Calculated properties

formula & symmetry & functional & remark & magnetic moment [μB/formula unit] \\
\hline
MgHg2Cd2Te5 & I-4m2 & HSE06+D3 & - & 0.00 \\
Cs2NiBr5 & P4/mmm & GGA-PBEsol & - & 0.00 \\
BeAl2O4 & Pnma & r²SCAN & - & 0.00 \\
Cs2FeSe2 & #72 & HISS & - & 4.0 \\
MnFeCo2Pt6 & P21/m & HSE & not the ground state & 14.13 \\
CGeMn2Y & #63 & r²SCAN & - & 0.00 \\
FePrSi & #129 & r²SCAN & 4f moments left out & 0.00 \\
Cs3P4Pd2 & #38 & r²SCAN & - & 0.00 \\
As5Ga & #55 & r2SCAN+rVV10 & - & 0.00 \\
Ir2O6Sr & #162 & r2SCAN+SOC & doubtful: the run may have ended in a false, metastable or unconverged electronic or spin state; other calculations of this phase find no net moment & 0.52 \\
H8La3Th & #221 & r²SCAN & - & 0.00 \\
tetragonal YC2 & I4/mmm & GGA-PBE & - & 0.00 \\
Pt2RhSe6 & #162 & r²SCAN & - & 0.00 \\
CrTe2 & Cmcm & HSE & - & 0.00 \\
Ta3MnRu4C2 & P4/mbm & GGA-PBE & - & 0.00 \\
Ca2ClH3 & #164 & r²SCAN & - & 0.00 \\
CrO4Ru & #109 & HSE & - & 2.00 \\
KNiO4Sn & #13 & r²SCAN & - & 0.00 \\
Cl8CsMn2Sr & #147 & r2SCAN+U+rVV10 & - & 9.0 \\
Fe2S3 (diiron trisulfide) & #12 & BLYP & doubtful: the result may owe much to the strain of another method's geometry; other calculations of this phase find no net moment & 2.60 \\
HfLi2P2 & #164 & r²SCAN & - & 0.00 \\
NbTe3 & #63 & optB86b-vdW & - & 0.00 \\
C2F6N4ThY8 & #8 & r²SCAN & - & 0.00 \\
BaRe2O8 (barium perrhenate) & #164 & r²SCAN & - & 0.00 \\
cohenite (triiron carbide) & - & r²SCAN & - & 6.98 \\
HgInSbTe & Cmmm & r2SCAN+rVV10 & - & 0.00 \\
NaNi2O4 & #166 & r2SCAN+rVV10 & - & 0.00 \\
Ni4O19Rb11Te3 & #1 & r2SCAN+U & the magnetic order is undecided & 3.00 \\
BiC4Li4 & #166 & r²SCAN & - & 0.00 \\
MoSe4 & #124 & r2SCAN+rVV10 & the magnetic order is undecided & 0.00 \\
NaCuS & P213 & GGA-PBEsol & - & 0.00 \\
FePdPtTa & #119 & r²SCAN & another spin order may be lower & 2.13 \\